DFT results

| Crystal | Symmetry | Theory | Result |
|---|---|---|---|
| Ag3Hg | Pm-3m | DFT-PBEsol | unit cell volume 70.48 Å³; number of atoms in the cell 4; volume per atom 17.62 Å³ |
| Ir$_{2}$Ti | Cmmm | PET-MAD-S 1.6 (machine-learned potential) | unit cell volume (12 atoms) 174.5 Å³ |
| AlIn$_{4}$LiS$_{8}$ | F$\bar{4}$3m | DFT-r2SCAN | unit cell volume 1207 Å³; number of atoms in the cell 56 |
| ZrNb$_{3}$N$_{4}$ | P$\bar{6}$m2 | DFT-r2SCAN | unit cell volume 87.67 Å³; number of formula units Z 1 |
| Pt$_{12}$CoFe$_{3}$ | P4/mmm | DFT-r2SCAN | unit cell volume (16 atoms) 233.6 Å³ |
| GeSi2 | I4/mmm | DFT (LDA) | unit cell volume (6 atoms) 95.13 Å³ |
| CdGePAs | I212121 | DFT-r2SCAN | unit cell volume (Z = 4) 381.0 Å³; volume per atom 23.81 Å³ |
| BaSrTi2O6 | Fm-3m | DFT (LDA) | unit cell volume (40 atoms) 473.2 Å³; volume per atom 11.83 Å³ |
| double perovskite IrZnSr$_{2}$O$_{6}$ | P2$_{1}$/c | DFT-r2SCAN | unit cell volume 247.8 Å³; number of formula units Z 2 |
| Ba3NiTa2O9 | P-3m1 | revPBE+D3 | unit cell volume (15 atoms) 204.1 Å³; volume per atom 13.61 Å³ |
| ScFeRh4Al2 | P4/mmm | DFT-r2SCAN | unit cell volume (8 atoms) 112.2 Å³; volume per atom 14.02 Å³ |
| ScBr$_{2}$Cl | C2/m | HSE06+D3 | unit cell volume 492.0 Å³; number of atoms in the cell 16 |
| ordered Cd$_{0.25}$Hg$_{0.75}$Sn$_{0.5}$Si$_{0.5}$P$_{2}$ | C2 | DFT-PBEsol | unit cell volume 737.7 Å³; number of atoms in the cell 32 |
| ZnTe | F-43m | DFT-r2SCAN | unit cell volume (8 atoms) 226.6 Å³; volume per atom 28.33 Å³ |
| Mg3Mn2O7 | Cmc21 | r2SCAN+U | unit cell volume 452.6 Å³; number of atoms in the cell 48; volume per atom 9.430 Å³ |
| Ti$_{2}$MoHfN$_{4}$ | Pmmm | DFT-PBEsol | unit cell volume 80.38 Å³; number of formula units Z 1 |
| Ca2OS | Pmmn | DFT-r2SCAN | unit cell volume 154.2 Å³; number of formula units Z 2 |
| Hf2SnO6 | Pbcn | DFT-HSE06 | unit cell volume 436.7 Å³; number of atoms in the cell 36 |
| SnGeAs$_{4}$Te$_{8}$ | C2/m | r2SCAN+rVV10 | unit cell volume 798.3 Å³; number of formula units Z 2 |
| μ-Ni$_{7}$Ta$_{6}$ | - | DFT-HSE06 | unit cell volume (hexagonal axes) 531.5 Å³; number of atoms in the cell 39 |
| WTa$_{4}$Se$_{2}$ | I4/mmm | r2SCAN+D4 | unit cell volume (Z = 2) 260.7 Å³ |
| C$_{20}$H$_{14}$N$_{2}$O$_{8}$ | P$\bar{1}$ | r2SCAN+D4 | unit cell volume (Z = 1) 416.1 Å³; volume per atom 9.457 Å³ |
| HfMgSi$_{2}$O$_{7}$ | C2 | r2SCAN+D3(BJ)-ATM | unit cell volume 249.9 Å³; number of atoms in the cell 22 |
| MnFe3Ga4 | R3 | PET-OMat-S (machine-learned potential) | unit cell volume (hexagonal axes, 24 atoms) 324.3 Å³ |
| CdNaF$_{3}$ | Pm$\bar{3}$m | PBEsol+D3(BJ) | unit cell volume 80.92 Å³; number of formula units Z 1; volume per atom 16.18 Å³ |
| Fe$_{2}$VC | Pna2$_{1}$ | SevenNet-0 (machine-learned potential) | unit cell volume 159.6 Å³; number of formula units Z 4; volume per atom 9.975 Å³ |
| CrLaSb$_{3}$ | Pbcm | DFT-PBE | unit cell volume (20 atoms) 517.4 Å³ |
| PdAg$_{3}$ | I4/mmm | r2SCAN+rVV10 | unit cell volume 130.3 Å³; number of atoms in the cell 8 |
| BeHg2Te3 | P3m1 | DFT-PBEsol | unit cell volume 181.2 Å³; number of formula units Z 1 |
| GeBiGaS$_{4}$ | I$\bar{4}$m2 | DFT-PBE | unit cell volume (Z = 2) 314.3 Å³; volume per atom 22.45 Å³ |
| ordered BeGe$_{0.5}$Si$_{0.5}$As$_{2}$ | I$\bar{4}$ | DFT-PBEsol | unit cell volume 306.3 Å³; number of atoms in the cell 16; volume per atom 19.14 Å³ |
| CdInLa$_{2}$ | P4/mmm | DFT-HSE06 | unit cell volume 124.0 Å³; number of formula units Z 1 |